DFT results

* AgF6GaSn (P3, #143), +1.5% equibiaxial strain in (0001), other strain components zero: HSE06+BSE lowest direct exciton binding energy 2.226 eV, E_X (lowest bright state) 4.461 eV, n(589 nm) with excitonic effects 1.895
* Mg3MnO4 (Pmmm, #47), T = 300 K: r2SCAN+U κ_lat 19 W/(m·K), lattice thermal conductivity without isotope scattering 20 W/(m·K), lattice thermal conductivity at a crystallite size of 100 nm 10 W/(m·K), phonon thermal diffusivity 5.8 mm²/s, C_V 3.29 MJ/(m³ K), anharmonic linewidth/frequency (heat-capacity-weighted, %) 1.4
* AgF6GaNi (P-31c, #163): r2SCAN+U 298 K rms displacement ⟨u_c²⟩^(1/2) of fluorine atoms 0.144 Å, u_rms,⊥c(F, 298 K) 0.123 Å
* Si2N2O (Cmc21), O on N's site next to a vacancy of N: HSE06 (2+/0) level relative to the valence band maximum 1.97 eV, (2+/0) level's depth below the conduction band minimum 4.64 eV, acceptor ionization energy (0/−) 5.26 eV, (0/−) level's depth below the conduction band minimum 1.35 eV, (−/2−) level relative to the valence band maximum 5.52 eV, (−/2−) level's depth below the conduction band minimum 1.09 eV
* Ag6GaSn (P4/mmm, #123), Ag-site Pb (PbAg) (next to 8 Ag and 4 Ga), substituted fraction x = 1/24: BEEF-vdW (remark: doubtful: it includes the strain energy of another functional's geometry) substitution energy 0.50 eV
* Fm-3m Co2FeGa(110) on I-42d MgSiAs2(101): r2SCAN+rVV10 with HSE06 band edges (remark: this method failed a lab check: a barrier's change between two metals on one substrate) φ_Bn 1.09 eV, φ_Bp 0.67 eV
* AlAsP2Sb2 (P-3m1, #164): SG4 minimum optical phonon frequency ω_min at the Γ point (imaginary modes negative) 69.19 cm-1
* AlSZr3 (Cmcm, #63): r2SCAN modulus of elasticity in shear 55.8 GPa, E 145 GPa, Poisson's ratio ν 0.30, ρ_calc 5.48 g/cm³, B 122 GPa, universal elastic anisotropy index 2.5